Computed values

With hybrid DFT (HSE06), we obtain for Ga1 Mn1 (space group P2₁3) (remark: doubtful) a unit-cell volume (8 atoms) of 134.3 Å³. Calculations on As1 Cl1 Ni3 Y2 (space group R3m) with DFT-PBE yield a cell volume (hexagonal axes) of 377.6 Å³ and a number of formula units Z of 3. With DFT (r2SCAN), we obtain for C1 Ca6 O1 Sb2 (space group Fm3̄m) a unit cell volume (Z = 4) of 932.0 Å³ and a volume per atom of 23.30 Å³. With N12, we obtain for Ag1 S2 Sc5 Se6 (space group R3m) a conventional cell volume (hexagonal axes, 42 atoms) of 987.0 Å³. With DFT (r2SCAN), we obtain for Al2 Co1 Rh1 (space group Fm3̄m) a unit cell volume (16 atoms) of 199.2 Å³. Calculations on Zn3 Zr1 (space group P6₃/mmc) with DFT-PBEsol yield a conventional cell volume of 125.4 Å³ and a number of formula units Z of 2. Calculations on Hf1 P1 S1 (space group P4/nmm) with DFT (r2SCAN) yield a cell volume V (Z = 2) of 99.76 Å³. Calculations on NiAl₃ (nickel trialuminide) (space group P1̄) with DFT (r2SCAN) yield a unit cell volume of 55.39 Å³ and a number of formula units Z of 1. With r²SCAN+rVV10, we obtain for Se1 Te1 Zn2 (space group R3m) a cell volume V (hexagonal axes, 12 atoms) of 303.0 Å³ and a volume per atom of 25.25 Å³. Calculations on Ba1 Cu2 Ge1 S4 (space group P3₁21) with vdW-DF2 yield a unit cell volume (Z = 3) of 607.0 Å³. With DFT (r2SCAN), we obtain for Au10 Ba7 Mg2 (space group Immm) a unit cell volume (38 atoms) of 1142 Å³. With r²SCAN+rVV10, we obtain for Al1 As4 K4 Nb1 (space group I222) a conventional cell volume of 604.0 Å³ and a number of atoms in the cell of 20. With MACE-MPA-0 (machine-learned potential), we obtain for hexagonal zinc telluride (space group P6₃mc) a volume of the unit cell of 119.7 Å³ and a number of atoms in the cell of 4. With vdW-DF2, we obtain for Br3 F2 H1 I3 Sc3 (space group Cm) a unit cell volume of 596.3 Å³, a number of atoms in the cell of 24 and a volume per atom of 24.85 Å³. With DFT (r2SCAN), we obtain for As1 In1 S3 Se1 (space group P1) a cell volume V of 163.7 Å³, a number of atoms in the cell of 6 and a volume per atom of 27.29 Å³. Calculations on Pt (platinum) (space group Fm3̄m) with TM yield a unit cell volume (4 atoms) of 60.22 Å³. Calculations on Al1 B1 Na2 S4 (space group I4̄) with DFT (r2SCAN) yield a volume of the unit cell (Z = 2) of 312.2 Å³ and a volume per atom of 19.51 Å³. Calculations on Cu2 S1 Si1 Te3 Zn1 (space group Cm) with DFT-PBEsol yield a volume of the unit cell of 377.6 Å³ and a number of atoms in the cell of 16. Calculations on Ga2Al2N3P (space group Pm) with PET-OMAD-S (machine-learned potential) yield a unit cell volume (Z = 1) of 103.4 Å³. Calculations on SnGeO4 (space group Cm) with PBEsol+U yield a volume of the unit cell of 308.1 Å³, a number of formula units Z of 4 and a volume per atom of 12.84 Å³. With DFT (r2SCAN), we obtain for C1 Ge4 Si1 (space group P3m1) a volume of the unit cell of 112.5 Å³ and a number of atoms in the cell of 6. With r²SCAN+D3, we obtain for PbBi2S4 (space group Pnma) a unit cell volume of 700.8 Å³ and a number of formula units Z of 4. Calculations on Ga4 K3 Na1 O8 (space group Pca2₁) with DFT (r2SCAN) yield a unit cell volume (64 atoms) of 927.4 Å³. Calculations on Cd2 Cs3 F13 Tl2 (space group I4/mmm) with DFT (r2SCAN) yield a unit cell volume (40 atoms) of 671.6 Å³.